Simulation summary

α-RhBi<sub>2</sub> / r²SCAN / cell volume: 297.5 Å³ / number of atoms in the cell: 12
delta-AuSn / r²SCAN / cell volume (4 atoms): 92.00 Å³
wurtzite MgSe / GGA-PBEsol / cell volume: 104.6 Å³ / number of formula units Z: 2
CdHg<sub>4</sub>Se<sub>3</sub>S<sub>2</sub> (P1) / Stillinger-Weber (force field) / unit-cell volume: 268.0 Å³ / number of formula units Z: 1
MgPd<sub>2</sub>Zn (P4/mmm) / r²SCAN / volume of the unit cell: 59.12 Å³ / number of formula units Z: 1
GdNiP (P-6m2) / r²SCAN / cell volume V (Z = 1): 51.84 Å³
Mg<sub>4</sub>Rh<sub>7</sub>P<sub>6</sub> (Im-3m) / r2SCAN+rVV10 / cell volume V: 479.7 Å³ / number of atoms in the cell: 34 / volume per atom: 14.11 Å³
Sn<sub>4</sub>S<sub>6</sub>SeTe (R3m) / B1WC / volume of the conventional unit cell (hexagonal axes): 881.4 Å³ / number of formula units Z: 3
Ca<sub>3</sub>Co<sub>2</sub>TiO<sub>8</sub> (P2<sub>1</sub>) / PBE+U / volume of the conventional unit cell (Z = 2): 339.4 Å³ / volume per atom: 12.12 Å³
Mg<sub>2</sub>Pt<sub>2</sub>Ga (Immm) / PET-MAD-S 1.6 (machine-learned potential) / volume of the conventional unit cell (10 atoms): 173.6 Å³
Hf4WC5 (Immm) / PET-MAD-S 1.6 (machine-learned potential) / unit cell volume (20 atoms): 238.4 Å³
Zr<sub>2</sub>NbSi<sub>2</sub> (P4/mbm) / r²SCAN / unit cell volume: 177.5 Å³ / number of formula units Z: 2
Y5Ge2O12 (C2/m) / r²SCAN / volume of the unit cell (38 atoms): 482.6 Å³ / volume per atom: 12.70 Å³
Cs2Co3SnF12 (R-3m) / PBE+U / unit cell volume (hexagonal axes): 946.6 Å³ / number of formula units Z: 3
antifluorite Li<sub>2</sub>Se / revPBE / volume of the unit cell (12 atoms): 225.5 Å³
HfWO<sub>5</sub> (Pc) / GGA-PBE / conventional cell volume: 198.8 Å³ / number of atoms in the cell: 14
cubic perovskite SrSiO<sub>3</sub> / r²SCAN / cell volume V: 48.95 Å³ / number of formula units Z: 1
VPt2Se6 (C2/m) / PBE+D3(BJ) / conventional cell volume: 360.0 Å³ / number of atoms in the cell: 18
Mg3Zn3N4 (Pa-3) / HSE06 / unit cell volume: 940.0 Å³ / number of atoms in the cell: 80
ZrNi<sub>4</sub>Si<sub>2</sub> (P4<sub>2</sub>/mnm) / r²SCAN / unit-cell volume: 174.6 Å³ / number of atoms in the cell: 14
KSbS<sub>2</sub> (R-3m) / r²SCAN / unit cell volume (hexagonal axes): 313.2 Å³ / number of formula units Z: 3
TlNaI<sub>2</sub> (P4/mmm) / GGA-PBEsol / unit-cell volume (4 atoms): 134.3 Å³
CdZn3S2Se2 (P3m1) / SevenNet-l3i5 (machine-learned potential) / unit cell volume (8 atoms): 186.5 Å³ / volume per atom: 23.31 Å³
La<sub>4</sub>GePTe<sub>2</sub> (P2/m) / r2SCAN+D3(BJ)+SOC / unit cell volume: 251.1 Å³ / number of formula units Z: 1 / volume per atom: 31.39 Å³
TaWSe3S (Pm) / r2SCAN+D3(BJ) / cell volume V: 122.9 Å³ / number of atoms in the cell: 6
Ba<sub>4</sub>Ni<sub>4</sub>SiO<sub>3</sub>(PO<sub>4</sub>)(P<sub>2</sub>O<sub>7</sub>)<sub>3</sub> (P1) / r2SCAN+U / cell volume (44 atoms): 574.2 Å³
Hg5S2Se2Te (Imm2) / GGA-PBEsol / unit-cell volume: 569.1 Å³ / number of formula units Z: 2
W<sub>2</sub>N (P-31m) / MACE-MPA-0 (machine-learned potential) / unit cell volume: 112.9 Å³ / number of atoms in the cell: 9 / volume per atom: 12.55 Å³
MgCd<sub>2</sub>InPd<sub>6</sub>Si<sub>2</sub> (R3m) / GGA-PBEsol / unit cell volume (hexagonal axes): 579.1 Å³ / number of formula units Z: 3
NaIrTe<sub>2</sub> (R3m) / LDA / cell volume V (hexagonal axes): 298.4 Å³ / number of formula units Z: 3
InBN<sub>2</sub> (R-3m) / HSE06 / volume of the unit cell (hexagonal axes): 148.7 Å³ / number of atoms in the cell: 12
LaTaSbO (P4/nmm) / HSE06 / cell volume V: 170.5 Å³ / number of formula units Z: 2 / volume per atom: 21.32 Å³